monoclinic Ca2Fe9O13 (001) (C2/m), outermost layer half a plane of O, subsurface Fe by r²SCAN => surface energy 1.34 J/m²
Ag2Ga2SeS3 (C2) by HSE => calculated least direct gap 2.07 eV
orthorhombic BaPdS2 (Cmcm) by r2SCANh => calculated band gap 1.13 eV
Ca2Au3GaGe4 (P-4m2) by r²SCAN => permittivity at 633 nm (ε1) 1.0, permittivity at 633 nm (ε2) 22
orthorhombic Li5SbS3I2 (Pnnm) by r²SCAN => distance to the next valence band 0.00 eV
C12H23N2P (Cmc21) by r2SCAN+rVV10 => mean Bader basin volume (C) 9.5 Å³, mean Bader basin volume (H) 6.7 Å³, mean Bader basin volume (P) 16.6 Å³, mean Bader basin volume (N) 17.7 Å³
hexagonal GaV4N2S (P-6m2) by r²SCAN => net magnetic moment 0.00 μB per atom
SrPtGe (P213) by r²SCAN => volume 24.2 Å³ per atom